At the DFT-PBEsol level, monoclinic ordered AgAlS0.5Te1.5 (space group C2) shows a unit-cell volume of 436.7 Å³ and a number of atoms in the cell of 16.
At the r2SCAN+rVV10 level, rhombohedral BaCuSiSr (space group R3m) shows a unit-cell volume (hexagonal axes) of 399.7 Å³ and a number of formula units Z of 3.
At the DFT-HSE06 level, tetragonal CoNiPt2 (space group P4/mmm) shows a unit-cell volume of 54.94 Å³, a number of atoms in the cell of 4 and a volume per atom of 13.73 Å³.
According to SevenNet-0 (machine-learned potential), orthorhombic Ag2SnTe4Zn (space group Ama2) has a unit-cell volume of 1075 Å³, a number of atoms in the cell of 32 and a volume per atom of 33.58 Å³.
According to PET-OMAD-S (machine-learned potential), tetragonal Ag2Ga2Y (space group I4/mmm) has a unit-cell volume of 188.9 Å³ and a number of formula units Z of 2.
At the DFT-r2SCAN level, orthorhombic Cs11K3 (space group Immm) shows a unit-cell volume of 3186 Å³, a number of formula units Z of 2 and a volume per atom of 113.8 Å³.
According to DFT-HSE06, orthorhombic AgAu3Ta6 (space group Amm2) has a unit-cell volume (20 atoms) of 350.7 Å³.
At the DFT-HSE06 level, tetragonal Cd2GaNaO4 (space group I-42m) shows a unit-cell volume of 234.8 Å³ and a number of atoms in the cell of 16.